Calculated properties

Co7Fe3 [#12] was studied in r²SCAN+DMFT at 600 K with a fixed double counting, paramagnetic, from the conductivity under 0.5 eV, where its plasma energy of the conductivity under 0.5 eV by DMFT equals 5.58 eV.
CuMn2Te3 [#44] (j: 1.3, double counting: fixed, bands: r2scan, kelvin: 600, wavelength: 5000) was studied in r²SCAN+DMFT at 600 K with J = 1.3 eV, no U on the anions and a fixed double counting, paramagnetic, from the conductivity under 0.5 eV, where its plasma energy of the conductivity under 0.5 eV by DMFT equals 2.50 eV.